Computed values

With r2SCAN meta-GGA, we obtain for UCaF6 (space group P-6, #174) a volume of the conventional unit cell (Z = 1) of 114.8 Å³ and a volume per atom of 14.35 Å³.

Calculations on CdAg2Cs3Br9 (space group P-3m1, #164) with r2SCAN+rVV10 yield a volume of the conventional unit cell (Z = 1) of 475.9 Å³.

With SevenNet-0 (machine-learned potential), we obtain for GaIn2PAs2 (space group Imm2, #44) a volume of the conventional unit cell of 315.7 Å³, a number of formula units Z of 2 and a volume per atom of 26.31 Å³.

Calculations on ordered ScIn0.5Ga0.5Se3 (space group R3, #146) with r2SCAN meta-GGA yield a volume of the conventional unit cell (hexagonal axes, 30 atoms) of 725.9 Å³ and a volume per atom of 24.20 Å³.

With r2SCAN+rVV10, we obtain for BaSr2PbBr8 (space group Pmmm) a volume of the conventional unit cell of 408.6 Å³, a number of formula units Z of 1 and a volume per atom of 34.05 Å³.

Calculations on Ag5Ge (space group Amm2, #38) with DFT (PBEsol) yield a volume of the conventional unit cell (12 atoms) of 201.4 Å³.

With r2SCAN+rVV10, we obtain for BaSc2Te4 (space group Pnma) a volume of the conventional unit cell of 891.8 Å³, a number of atoms in the cell of 28 and a volume per atom of 31.85 Å³.

Calculations on ordered Al0.5Ga1.5Sn2O7 (space group P1, #1) with SevenNet-0 (machine-learned potential) yield a volume of the conventional unit cell of 308.0 Å³ and a number of atoms in the cell of 22.

With DFT (PBEsol), we obtain for LaSe2 (lanthanum diselenide) (space group P4/nmm, #129) a volume of the conventional unit cell of 148.5 Å³, a number of formula units Z of 2 and a volume per atom of 24.76 Å³.

With optB88-vdW, we obtain for In3AuTi4 (space group P4/mmm, #123) a volume of the conventional unit cell (Z = 1) of 148.3 Å³.

Calculations on RuZrLiSb (space group F-43m, #216) with DFT-LDA yield a volume of the conventional unit cell (Z = 4) of 253.7 Å³ and a volume per atom of 15.85 Å³.

With r2SCAN+rVV10, we obtain for AgInO5As (space group P21/m, #11) a volume of the conventional unit cell of 398.7 Å³ and a number of formula units Z of 4.

With vdW-DF3-opt2, we obtain for Ni4VHfSi4 (space group Cmmm, #65) a volume of the conventional unit cell of 258.3 Å³, a number of atoms in the cell of 20 and a volume per atom of 12.91 Å³.

With r2SCAN meta-GGA, we obtain for CdPd3 (space group Pm-3m, #221) a volume of the conventional unit cell (4 atoms) of 63.37 Å³.

With r2SCAN meta-GGA, we obtain for Ge (germanium) a volume of the conventional unit cell (8 atoms) of 183.1 Å³.

With r2SCAN+U, we obtain for Ni3AgO2F6 (space group P-3m1, #164) a volume of the conventional unit cell (Z = 1) of 149.6 Å³.

With r2SCAN+D3(BJ), we obtain for In3B3N4P2 (space group Amm2) a volume of the conventional unit cell (Z = 2) of 368.9 Å³.

Calculations on MgSnF6 (magnesium hexafluorostannate) (space group Fm-3m, #225) with DFT-LDA yield a volume of the conventional unit cell of 469.7 Å³ and a number of atoms in the cell of 32.

Calculations on Be3NiO (space group P-4m2, #115) with r2SCAN meta-GGA yield a volume of the conventional unit cell (Z = 16) of 630.4 Å³ and a volume per atom of 7.880 Å³.

With r2SCAN meta-GGA, we obtain for β-lead dioxide a volume of the conventional unit cell (Z = 2) of 84.60 Å³.

Calculations on MoSn3O6 (space group C2/c, #15) with r2SCAN+rVV10 yield a volume of the conventional unit cell (Z = 8) of 1299 Å³.

Calculations on Au5ZrP (space group P4/mmm, #123) with r2SCAN meta-GGA yield a volume of the conventional unit cell of 130.9 Å³ and a number of formula units Z of 1.

With r2SCAN meta-GGA, we obtain for Ti2SiN (space group P63/mmc, #194) a volume of the conventional unit cell of 98.32 Å³ and a number of formula units Z of 2.

With r2SCAN meta-GGA, we obtain for Pd2NiCo (space group Fm-3m, #225) a volume of the conventional unit cell of 211.4 Å³, a number of formula units Z of 4 and a volume per atom of 13.21 Å³.

With r2SCAN+SOC, we obtain for Pb4Sb2S (space group I4/mmm) a volume of the conventional unit cell (14 atoms) of 477.1 Å³.

Calculations on PtSc2Li (space group Fm-3m, #225) with PET-OMAD-S (machine-learned potential) yield a volume of the conventional unit cell of 276.3 Å³, a number of atoms in the cell of 16 and a volume per atom of 17.27 Å³.

Calculations on Ag2LiPS4 (space group I-4, #82) with r2SCAN meta-GGA yield a volume of the conventional unit cell (Z = 2) of 332.3 Å³ and a volume per atom of 20.77 Å³.

Calculations on wurtsalt ZnZrN2 (space group P3m1) with r2SCAN meta-GGA yield a volume of the conventional unit cell of 49.12 Å³, a number of formula units Z of 1 and a volume per atom of 12.28 Å³.

With r2SCAN+rVV10, we obtain for LiHCO3 (space group P21/c) a volume of the conventional unit cell (Z = 4) of 194.4 Å³.

Calculations on GaAl5P3As3 (space group P3m1) with CHGNet 0.3.0 (machine-learned potential) yield a volume of the conventional unit cell of 264.1 Å³, a number of atoms in the cell of 12 and a volume per atom of 22.01 Å³.

Calculations on TiZr2Mg2 (space group I4/mmm, #139) with DFT (PBEsol) yield a volume of the conventional unit cell (Z = 2) of 211.2 Å³.

Calculations on Hf2TiSi6 (space group C222) with DFT (PBEsol) yield a volume of the conventional unit cell of 272.8 Å³ and a number of atoms in the cell of 18.